trigonal Ni3Pd (#164)
functional: EAM (force field)
unit-cell volume: 194.5 Å³
number of formula units Z: 4

rhombohedral SrLa2SnO6 (#148)
functional: DFT-LDA
unit cell volume (hexagonal axes): 453.7 Å³
number of formula units Z: 3

hexagonal Nb4AgSnC2 (#187)
functional: DFT (PBEsol)
unit cell volume: 121.4 Å³
number of atoms in the cell: 8
volume per atom: 15.17 Å³

cubic YCu4Al (#216)
functional: MS-B86bl
unit cell volume (Z = 4): 353.6 Å³

orthorhombic Hg3STe2 (#44)
functional: PET-OMAD-S (machine-learned potential)
conventional cell volume: 375.3 Å³
number of atoms in the cell: 12

Cs2CuNiAs2 (P1)
functional: DFT (PBEsol)
cell volume (6 atoms): 176.5 Å³

triclinic Na5In2Ga3O10 (#2)
functional: r²SCAN+rVV10
cell volume (20 atoms): 219.2 Å³

Pb2SnSe3 (Pmmn)
functional: PET-OMat-S (machine-learned potential)
unit cell volume: 352.8 Å³
number of atoms in the cell: 12

orthorhombic Co2FeAl (#65)
functional: MACE-MPA-0 (machine-learned potential)
unit cell volume: 186.8 Å³
number of atoms in the cell: 16

tetragonal Na2AgCd2O2F3 (#107)
functional: r2SCAN meta-GGA
unit cell volume: 263.2 Å³
number of formula units Z: 2

diamond cubic silicon
functional: PET-MAD-S 1.6 (machine-learned potential)
unit cell volume: 161.4 Å³
number of atoms in the cell: 8
volume per atom: 20.18 Å³

MoReS4 (Cm)
functional: optB88-vdW
volume of the unit cell: 218.9 Å³
number of formula units Z: 2